Within r²SCAN+rVV10, Tl3Nd2DySe6 (C2/m) is found to have an electron effective mass along a of 0.51 m_0, a b-axis electron effective mass of 0.59 m_0 and an effective mass of electrons along the ab-plane normal of 4.9 m_0.

1T-SnSe2 (P-3m1) (+1.5% biaxial strain in the (10-10) plane) was studied in r²SCAN+D3(BJ), where its conduction-band effective mass equals 0.35 m_0. In experiments on SnSe2 (P-3m1), the electron mass is 0.4 m_e (single crystal, effective mass, n-type, uncertainty 0.2).